cubic Ra2CdNpO6 in Fm-3m, cubic / r2SCAN+U / average volume per atom: 16.4 Å³/atom
tetragonal SrCu4Sn2 in I4/mcm, tetragonal / r2SCAN / ε2 at 0.5 eV excluding the intraband (Drude) term: 27 / ε2 at 0.75 eV excluding the intraband (Drude) term: 23 / ε2 at 1 eV excluding the intraband (Drude) term: 19 / ε2 at 1.25 eV excluding the intraband (Drude) term: 16 / ε2 at 1.5 eV excluding the intraband (Drude) term: 13 / ε2 at 2 eV excluding the intraband (Drude) term: 18
orthorhombic Rb2TlIrCl6 in Pmmn, orthorhombic / r2SCAN+rVV10 / hull distance: 37 meV/atom / cohesive energy per atom: 3.42 eV per atom / density: 4.42 g/cm³ / ΔEf with SOC: -1.460 eV per atom
monoclinic AgPuCl4 in C2/m, monoclinic / r2SCAN+rVV10 / hull distance: 86 meV/atom / cohesive energy per atom: 3.83 eV per atom / density: 5.08 g/cm³ / ΔEf with SOC: -1.794 eV per atom
Y6P5As in C2/m, (010) surface, 17.9 Å film / r2SCAN / specific surface energy: 1.64 J/m²
cubic MnNi7 in Fm-3m, cubic, at 4 GPa / HSE06 / computed band gap: 0.00 eV
YHfNi2P2 in P63/mmc / r2SCAN / unscreened Drude plasma energy: 3.86 eV / minimum Drude plasma frequency over polarization directions: 3.20 eV / energy of the lowest-lying plasmon: 18.32 eV / opaque-surface solar absorptance α_sol: 54 % / visible light transmittance of a 10 nm film: 44 % / spectral extent of optical hyperbolicity: 0.00 eV
rhombohedral LaScAl4 in R-3m, rhombohedral / r2SCAN / ε2 at 3 eV excluding the intraband (Drude) term: 20 / ε2 at 5 eV excluding the intraband (Drude) term: 8.8
orthorhombic BaErCuSe3 in Cmcm, orthorhombic, at 300 K / r2SCAN+rVV10 / lattice thermal conductivity along the a axis: 3.6 W/(m·K) / lattice contribution to the b-axis thermal conductivity: 1.6 W/(m·K) / κL along c: 1.9 W/(m·K)
Sr2ScGaO5 in Ima2, electrons / r2SCAN with spin–orbit coupling / highest power factor normalised by the relaxation time at 300 K: 2.8 ×10¹⁰ W/(m K² s) / highest power factor normalised by the relaxation time at 600 K: 7.7 ×10¹⁰ W/(m K² s) / highest power factor normalised by the relaxation time at 900 K: 13 ×10¹⁰ W/(m K² s)
tetragonal HfZr12Al3 in P4/mmm, tetragonal / r2SCAN (remark: metallic, and in good metals electrons carry most of the heat) / Pugh's ductility index (B/G): 1.99 / longitudinal speed of sound: 5.00 km/s / transverse elastic wave velocity vt: 2.74 km/s / Debye velocity: 3.06 km/s / T_Debye: 327 K / minimum lattice thermal conductivity κ_min: 0.75 W/(m·K)
orthorhombic NaFeO2 in Pna2_1, orthorhombic / PBE+D3 / E_form: -1.55 eV per atom [experimental value: formation enthalpy = -698.3 kJ/mol (orthorhombic, 298 K)]
orthorhombic PbCuScS3 (010) surface in Cmcm, orthorhombic / r2SCAN (remark: may be polar) / specific surface energy: 1.03 J/m²
zinc-blende MgS / PBEsol, with HSE06's band energies / momentum scattering time of holes: 8 fs / hole mobility along the highest-mobility axis (full matrix elements): 8 cm²/Vs / p-type Seebeck coefficient magnitude predicted by that model for 10¹⁸ carriers/cm³: 630 uV/K / density of states effective mass m*d of holes from HSE06 bands: 3.52 m_0 / electron mobility weighted by the density-of-states effective mass to the power 3/2: 34 cm²/Vs / μ(m*_DOS/m0)^(3/2) for holes: 55 cm²/Vs
tetragonal MnNi6In in P4/mmm, tetragonal / r2SCAN with spin–orbit coupling / spin magnetization μ₀M: 0.80 T
tetragonal Mn3Ir in P4/mmm, tetragonal / r2SCAN / absorptive part ε2 of the interband dielectric function averaged from 800 to 2500 nm: 25
triclinic C12H10ClFN2O2 in P-1, triclinic / r2SCAN+rVV10 / E_form: -0.27 eV per atom
Sr8PtIn2 in C2/m / r2SCAN / resistivity–mean free path product along the worst axis: 56.1 ×10⁻¹⁶ Ω m² / transport spin polarization Pt: 7 %
monoclinic MnTiVSe2S2 (010) surface in Cm, monoclinic, top layer MnTiVSe2S2, then MnTiVSe2S2 / r2SCAN / out-of-plane displacement of outer manganese atoms (positive away from the slab centre): -0.29 Å / out-of-plane displacement of outer titanium atoms (positive away from the slab centre): -0.49 Å / out-of-plane displacement of outer vanadium atoms (positive away from the slab centre): -0.55 Å
tetragonal KTl(SeH)2 in I4/m, tetragonal / r2SCAN / main component Vzz of the EFG tensor at K: -0.37 ×10²¹ V/m² / EFG asymmetry (K): 0.00 / size of the K NMR quadrupolar coupling CQ: 0.533 MHz / highest nuclear quadrupole resonance frequency of potassium: 0.267 MHz / main component Vzz of the EFG tensor at Tl: -1.31 ×10²¹ V/m² / EFG asymmetry (Tl): 0.00
trigonal NaTlSiF6 in P312, trigonal / r2SCAN / main component Vzz of the EFG tensor at Na: 1.12 ×10²¹ V/m² / EFG asymmetry (Na): 0.00 / size of the Na NMR quadrupolar coupling CQ: 2.82 MHz / highest nuclear quadrupole resonance frequency of sodium: 1.41 MHz / main component Vzz of the EFG tensor at Tl: -4.85 ×10²¹ V/m² / EFG asymmetry (Tl): 0.00
orthorhombic Bi24V2O41 in P222, orthorhombic, cadmium substitutional on bismuth / r2SCAN, against HSE06's band edges / donor CTL below the CB minimum: 2.18 eV / acceptor level above the VBM: 0.62 eV / deepest defect transition level, from the nearer of the VBM and CBM: 0.62 eV
cubic ErCu3Fe4O12 in Im-3, cubic / HSE06 / electronic contribution to the dielectric constant: 7.87 / refractive index: 2.81 / birefringence: 0.000 / below-bandgap Fresnel reflectance: 0.225 / high-frequency polarizability α∞: 33.0 Å³ per formula unit
Ag7In3 in C2/m / HSE06 / computed band gap: 0.00 eV
monoclinic Y2OS2 in P2_1/c, monoclinic, chlorine substitutional on sulfur, site 4e at 0.18 0.63 0.58 / HSE06 / (+/0) thermodynamic transition level above the valence band edge: 3.48 eV / (+/0) thermodynamic transition level below the conduction band edge: 0.10 eV
AgTaO3/BaSn0.25Ge0.75O3 heterojunction, (001) orientation, at the in-plane lattice constant of BaSn0.25Ge0.75O3 / a dielectric-dependent hybrid with spin–orbit coupling (remark: this method failed a lab check: barrier for electrons) / conduction band offset (BaSn0.25Ge0.75O3 relative to AgTaO3): -2.129 eV
monoclinic TiSe2I2 in C2/m, monoclinic / rVV10 / Hill shear modulus: 11.35 GPa / Young's modulus (Voigt–Reuss–Hill average): 29.08 GPa / νH: 0.281
tetragonal BaU2O7 in I4_1/amd, tetragonal / r2SCAN with spin–orbit coupling (remark: The holes are so heavy that they may hop rather than move in bands, which the calculation assumes) / Seebeck coefficient Sa of the undoped material at 900 K: 208 uV/K / thermoelectric power of the undoped crystal parallel to the c axis at 900 K: 291 uV/K
monoclinic Zr3Ti3NbN7 in Cm, monoclinic, carbon substitutional on nitrogen (site 1 of 7), 1 in 21 / r2SCAN+rVV10 / ΔE_sub: 1.63 eV
orthorhombic Sr2Ir5Ga4 in Fmmm, orthorhombic / r2SCAN / intraband plasma frequency: 3.36 eV / Fermi-surface rms average of vF: 3.79 ×10⁵ m/s / bulk resistivity × electron mean free path: 19.7 ×10⁻¹⁶ Ω m² / minimum plasma frequency: 2.09 eV / maximum plasma energy ħω_p: 4.77 eV / resistivity–mean free path product along the best axis: 11.1 ×10⁻¹⁶ Ω m²
triclinic C12H24MnN10O8 in P-1, triclinic / r2SCAN+rVV10 / hull distance: 184 meV/atom / cohesive energy per atom: 4.48 eV per atom / density: 1.62 g/cm³
LiMn6O12 in P2/m, (10-1) surface / r2SCAN / specific surface energy: 0.61 J/m²